First-principles data

orthorhombic RbLaSiS4 (Pnma, #62), (100) surface | r2SCAN | specific surface energy 0.2 J/m²
hexagonal PtReN2 (P6_3/mmc, #194), (10-10) surface | PBEsol | specific surface energy 2.6 J/m²
rhombohedral Li2SrAg2P2 (R-3m, #166), (10-11) surface, 11.0 Å film | rev-vdW-DF2 (remark: doubtful: it includes the strain energy of another functional's geometry) | specific surface energy 1.2 J/m²
monoclinic Mn4Ge (C2/m, #12), (111) surface | r2SCAN | specific surface energy 1.1 J/m²
triclinic TlCu3In6SiTe13 (P1, #1), (011) surface | r2SCAN+rVV10 (remark: may be polar) | specific surface energy 0.5 J/m²
orthorhombic Ti4Fe2As3 (Amm2, #38), (010) surface, 22.1 Å film | SOGGA (remark: doubtful: it includes the strain energy of another functional's geometry) | specific surface energy 2.3 J/m²
orthorhombic Ba2Pt2Ag (Immm, #71), (101) surface, outermost layer half a layer of Ag, subsurface Ba | r2SCAN | specific surface energy 0.7 J/m²
monoclinic monocalcium aluminate (CaAl2O4) (P2_1/m, #11), (102) surface | r2SCAN | specific surface energy 1.3 J/m²
orthorhombic MgYAl4 (Immm, #71), (100) surface, 4.5 Å film | PET-OMAD-S (machine-learned potential) | specific surface energy 1.1 J/m²
orthorhombic BaCuInS3 (Pna2_1, #33), (110) surface | r2SCAN+rVV10 | specific surface energy 0.4 J/m²
monoclinic Ta2Mo2C3 (C2/m, #12), (101) surface | r2SCAN | specific surface energy 2.0 J/m²
triclinic Lu3As5O12 (P1, #1), (1-10) surface | r2SCAN | specific surface energy 0.7 J/m²